Calculations on Fe1 Mn2 (C2/c) with r2SCAN yield a conventional cell volume of 122.7 Å³ and a number of formula units Z of 4. With rev-vdW-DF2, we obtain for S4 Sn1 Ti1 (C2/m) a conventional cell volume (Z = 2) of 252.6 Å³. With PBEsol, we obtain for Hf1 O8 Ti1 Zr2 (Pm) a conventional cell volume of 236.6 Å³ and a number of formula units Z of 1. With PET-OMat-S (machine-learned potential), we obtain for LaYPt4Ga4 (P4mm) a conventional cell volume of 192.7 Å³ and a number of formula units Z of 1. Calculations on Ac2 I3 N1 (C2/m) with r²SCAN+rVV10 yield a conventional cell volume (24 atoms) of 869.3 Å³ and a volume per atom of 36.22 Å³. Calculations on Al3 Fe5 (Cmmm) with BEEF-vdW (remark: doubtful) yield a conventional cell volume of 190.9 Å³, a number of atoms in the cell of 16 and a volume per atom of 11.93 Å³. Calculations on In3 N2 Sb1 (Imm2) with PET-OMat-S (machine-learned potential) yield a conventional cell volume (12 atoms) of 251.8 Å³ and a volume per atom of 20.99 Å³. With r²SCANh, we obtain for Mo1 O40 Po1 Ta7 V7 (Cm) a conventional cell volume of 1824 Å³ and a number of atoms in the cell of 112. With PBE, we obtain for Al1 Ga2 In1 S6 (Cm) a conventional cell volume of 417.3 Å³ and a number of formula units Z of 2. With r2SCAN, we obtain for Mo1 O33 Ta12 (C2) a conventional cell volume of 1271 Å³ and a number of formula units Z of 2. Calculations on Ag1 La1 O8 S1 Se1 (P3m1) with PBEsol yield a conventional cell volume of 186.0 Å³ and a number of formula units Z of 1. With r2SCAN, we obtain for In2 Mg1 Pt1 (Cmcm) a conventional cell volume of 331.4 Å³ and a number of formula units Z of 4. Calculations on gamma'-MoC with r²SCAN+D4 yield a conventional cell volume (8 atoms) of 83.04 Å³. Calculations on C17H13FO4S (P-1) with r²SCAN+rVV10 yield a conventional cell volume (Z = 2) of 665.3 Å³. With r2SCAN, we obtain for Cs2Mg2Zn6AsP5 (Fmm2) a conventional cell volume of 1446 Å³, a number of formula units Z of 4 and a volume per atom of 22.60 Å³. With PET-OMAD-S (machine-learned potential), we obtain for Al1 K1 Se2 (I-42d) a conventional cell volume (16 atoms) of 450.4 Å³. With OFR2, we obtain for C1 Cr2 N1 (Pmma) a conventional cell volume (Z = 2) of 64.97 Å³. With PBEsol, we obtain for B2CSe (I-42d) a conventional cell volume (16 atoms) of 155.7 Å³ and a volume per atom of 9.734 Å³. Calculations on K2SbNbO6 (Fm-3m) with PBE yield a conventional cell volume of 519.6 Å³ and a number of formula units Z of 4. Calculations on S2 Se1 Y2 (Imm2) with PBEsol yield a conventional cell volume of 260.7 Å³ and a number of formula units Z of 2. Calculations on Ca1 Mg1 Sr1 Te3 (C2/c) with LDA yield a conventional cell volume of 722.8 Å³ and a number of atoms in the cell of 24. Calculations on Cs1 K2 Sb1 (Fm-3m) with LDA yield a conventional cell volume (16 atoms) of 577.1 Å³. Calculations on Fe2P-type Pd2Ge with MACE-MPA-0 (machine-learned potential) yield a conventional cell volume (9 atoms) of 139.3 Å³. Calculations on VI3O9 (P63) with PBE+U yield a conventional cell volume of 413.1 Å³ and a number of atoms in the cell of 26. Calculations on Tl4SnSe8 (R3m) with PBEsol yield a conventional cell volume (hexagonal axes) of 1111 Å³ and a number of formula units Z of 3. Calculations on Al2 Mg6 Sr1 (P4/mmm) with HSE06 yield a conventional cell volume (Z = 1) of 219.8 Å³ and a volume per atom of 24.43 Å³. With PBE, we obtain for orthopyroxene MnGeO3 a conventional cell volume of 1016 Å³, a number of formula units Z of 16 and a volume per atom of 12.70 Å³. Calculations on ordered SnSe0.5Te0.5 (P4/mmm) with PET-OMat-S (machine-learned potential) yield a conventional cell volume (4 atoms) of 121.5 Å³. Calculations on Ag1 Cs2 F6 Ni1 (I4/mmm) with r²SCAN+U yield a conventional cell volume of 327.8 Å³ and a number of atoms in the cell of 20. With r²SCAN+rVV10, we obtain for B1 Ba2 Cl17 Zr6 (I4/m) a conventional cell volume of 1286 Å³ and a number of atoms in the cell of 52. With PBEsol, we obtain for L10 FeNi (P4/mmm) a conventional cell volume of 21.54 Å³, a number of formula units Z of 1 and a volume per atom of 10.77 Å³. With PBEsol, we obtain for Mg4 N8 Si2 Sn1 Zr1 (P1) a conventional cell volume (Z = 1) of 196.3 Å³.